r2SCAN shifted to the HSE06 gap gives monoclinic SrCuCrSe3 in No. 11 a refractive index for 589 nm light polarised at an angle of 12° to the a-axis of 3.24, a refractive index n along [010] at λ = 589 nm of 3.47 and a refractive index n for 589 nm light polarised at 28° to the c axis of 3.66.
r2SCAN+rVV10 shifted to the HSE06 gap gives monoclinic C14H17NO2 in No. 4 a refractive index n along [010] at λ = 589 nm of 1.67, a refractive index for 589 nm light polarised at an angle of 36° to the a-axis of 1.71 and a refractive index n for 589 nm light polarised at 20° to the c axis of 1.73.
r2SCAN shifted to the HSE06 gap gives BaPbTeO6 in P312 a RI at 589 nm (polarization ⊥ c) of 1.96 and a c-axis refractive index at 589 nm of 1.88.
r2SCAN+U shifted to the HSE06 gap gives monoclinic CrO(PO4) in No. 9 a refractive index n along [010] at λ = 589 nm of 2.02, a refractive index n for 589 nm light polarised at 33° to the c axis of 2.09 and a refractive index for 589 nm light polarised at an angle of 57° to the a-axis of 2.17.
r2SCAN shifted to the HSE06 gap+SOC gives monoclinic Pb4Te3I2 in No. 12 a refractive index n along [010] at λ = 589 nm of 4.08, a refractive index for 589 nm light polarised at an angle of 5° to the a-axis of 4.01 and a refractive index at 589 nm nearly normal to the ab plane of 4.56.
r2SCAN shifted to the HSE06 gap gives tetragonal PaNpO6 in No. 139 a RI at 589 nm (polarization ⊥ c) of 2.15 and a c-axis refractive index at 589 nm of 2.10.
r2SCAN shifted to the HSE06 gap gives orthorhombic SrBiF5 in No. 57 an index of refraction for a-polarized light (589 nm) of 1.64, a refractive index n along [010] at λ = 589 nm of 1.63 and a c-axis refractive index at 589 nm of 1.67.
In the lab, Na2Cu(CO3)2·3H2O (P21/c) shows a refractive index of 1.53 (chalconatronite, at 589 nm). r2SCAN+rVV10 shifted to the HSE06 gap predicts that chalconatronite (Na2Cu(CO3)2·3H2O) has a refractive index at 589 nm nearly normal to the ab plane of 1.50, a refractive index n along [010] at λ = 589 nm of 1.54 and a refractive index for 589 nm light polarised at an angle of 7° to the a-axis of 1.59.
r2SCAN shifted to the HSE06 gap gives rhombohedral Ba4ZrOs3O12 in No. 166 a RI at 589 nm (polarization ⊥ c) of 1.89 and a c-axis refractive index at 589 nm of 2.15.
r2SCAN+U shifted to the HSE06 gap predicts that monoclinic CoRhF6 in No. 5 has a refractive index n for 589 nm light polarised at 24° to the c axis of 0.77, a refractive index n along [010] at λ = 589 nm of 0.45 and a refractive index for 589 nm light polarised at an angle of 24° to the a-axis of 1.46.
r2SCAN+rVV10 shifted to the HSE06 gap gives tetragonal potassium hexabromoosmate in No. 139 a RI at 589 nm (polarization ⊥ c) of 2.27 and a c-axis refractive index at 589 nm of 2.57.
r2SCAN shifted to the HSE06 gap gives monoclinic BePuF5 in No. 15 a refractive index n along [010] at λ = 589 nm of 1.41, a refractive index n for 589 nm light polarised at 24° to the c axis of 1.42 and a refractive index for 589 nm light polarised at an angle of 51° to the a-axis of 1.47.
r2SCAN+rVV10 shifted to the HSE06 gap predicts that KZnGaBr4 in P21/m has a refractive index n along [010] at λ = 589 nm of 1.96, a refractive index for 589 nm light polarised at an angle of 36° to the a-axis of 2.00 and a refractive index n for 589 nm light polarised at 18° to the c axis of 2.05.
r2SCAN shifted to the HSE06 gap predicts that LiNpO2(AsO4) in P-1 has a refractive index for 589 nm light polarised at an angle of 42° to the a-axis of 1.77, a RI at 589 nm (vibration direction 27° from b) of 1.79 and a refractive index n for 589 nm light polarised at 48° to the c axis of 1.82.
r2SCAN+U shifted to the HSE06 gap gives monoclinic BiCoO(PO4) in No. 14 a refractive index n for 589 nm light polarised at 39° to the c axis of 1.95, a refractive index n along [010] at λ = 589 nm of 1.99 and a refractive index for 589 nm light polarised at an angle of 16° to the a-axis of 1.99.
r2SCAN shifted to the HSE06 gap predicts that monoclinic Na3U2PuN6 in No. 12 has a refractive index n for 589 nm light polarised at 37° to the c axis of 2.30, a refractive index for 589 nm light polarised at an angle of 49° to the a-axis of 3.35 and a refractive index n along [010] at λ = 589 nm of 3.63.
GGA-PBEsol gives YPd5Se in P4/mmm (remark: doubtful) a n at 589 nm of 3.055 and a k (589 nm) of 3.254.
r2SCAN+U shifted to the HSE06 gap predicts that Na2LiCrCl6 in R3 has a RI at 589 nm (polarization ⊥ c) of 1.79 and a c-axis refractive index at 589 nm of 1.80.
r2SCAN+U+rVV10 shifted to the HSE06 gap predicts that MgNiCo5O12 in P1 has a refractive index along c* at a wavelength of 589 nm of 2.53, a RI at 589 nm (vibration direction 28° from b) of 3.24 and a refractive index for 589 nm light polarised at an angle of 58° to the a-axis of 3.26.
r2SCAN+rVV10 shifted to the HSE06 gap gives orthorhombic CsLa2CuS4 in No. 63 an index of refraction for a-polarized light (589 nm) of 2.50, a refractive index n along [010] at λ = 589 nm of 2.42 and a c-axis refractive index at 589 nm of 2.59.
r2SCAN+rVV10 shifted to the HSE06 gap gives monoclinic Na3TbY2Te6 in No. 12 a refractive index along c* at a wavelength of 589 nm of 2.72, a refractive index n along [010] at λ = 589 nm of 3.01 and an index of refraction for a-polarized light (589 nm) of 3.01.
r2SCAN+rVV10 shifted to the HSE06 gap gives rhombohedral Rb4La3UTe8 in No. 166 a RI at 589 nm (polarization ⊥ c) of 2.42 and a c-axis refractive index at 589 nm of 2.33.
r2SCAN+rVV10 shifted to the HSE06 gap predicts that monoclinic Cs2SnSe2S in No. 12 has a refractive index n along [010] at λ = 589 nm of 2.01, a refractive index n for 589 nm light polarised at 59° to the c axis of 2.17 and a refractive index for 589 nm light polarised at an angle of 24° to the a-axis of 2.24.
r2SCAN+rVV10 shifted to the HSE06 gap gives DyHoCBr2 in P3m1 a RI at 589 nm (polarization ⊥ c) of 2.44 and a c-axis refractive index at 589 nm of 2.62.
r2SCAN+rVV10 shifted to the HSE06 gap gives Rb2SiBrCl5 in I4mm a RI at 589 nm (polarization ⊥ c) of 1.76 and a c-axis refractive index at 589 nm of 1.79.
r2SCAN+rVV10 shifted to the HSE06 gap predicts that C3H5N7O7 in Pc has a refractive index n for 589 nm light polarised at 44° to the c axis of 1.70, a refractive index for 589 nm light polarised at an angle of 18° to the a-axis of 1.96 and a refractive index n along [010] at λ = 589 nm of 2.04.
r2SCAN+U shifted to the HSE06 gap predicts that monoclinic BiCoF5 in No. 15 has a refractive index n along [010] at λ = 589 nm of 1.65, a c-axis refractive index at 589 nm of 1.65 and a RI (589 nm, ⊥ bc plane) of 1.69.
r2SCAN+rVV10 shifted to the HSE06 gap gives monoclinic AgZnInTe3 in No. 8 a refractive index n along [010] at λ = 589 nm of 2.94, a refractive index for 589 nm light polarised at an angle of 13° to the a-axis of 3.42 and a refractive index n for 589 nm light polarised at 39° to the c axis of 3.45.
r2SCAN shifted to the HSE06 gap gives orthorhombic BaEr2ZnO5 in No. 62 an index of refraction for a-polarized light (589 nm) of 2.02, a refractive index n along [010] at λ = 589 nm of 2.01 and a c-axis refractive index at 589 nm of 2.01.
r2SCAN shifted to the HSE06 gap gives tetragonal Cs4KAg3F12 in No. 139 a RI at 589 nm (polarization ⊥ c) of 3.37 and a c-axis refractive index at 589 nm of 3.41.
r2SCAN shifted to the HSE06 gap gives CsZn2HP2O8 in Cmce an index of refraction for a-polarized light (589 nm) of 1.59, a refractive index n along [010] at λ = 589 nm of 1.59 and a c-axis refractive index at 589 nm of 1.58.
r2SCAN shifted to the HSE06 gap+SOC gives orthorhombic dicalcium plumbide in No. 62 an index of refraction for a-polarized light (589 nm) of 3.73, a refractive index n along [010] at λ = 589 nm of 3.80 and a c-axis refractive index at 589 nm of 4.03.